DFT results

At the r2SCAN meta-GGA level, Mg2Au4AlSn (space group R-3m, rhombohedral) shows a permittivity at 633 nm (ε1) of -26 and a permittivity at 633 nm (ε2) of 23.
At the r2SCAN+rVV10 level, a-Ge44Se38Te18 (remark: a learned potential made the glass) shows a harmonic heat capacity (100 K) of 0.213 J/(g K), a harmonic heat capacity (150 K) of 0.250 J/(g K), a harmonic heat capacity (200 K) of 0.267 J/(g K), a harmonic heat capacity (250 K) of 0.276 J/(g K), a harmonic heat capacity (300 K) of 0.281 J/(g K) and a harmonic heat capacity (400 K) of 0.286 J/(g K).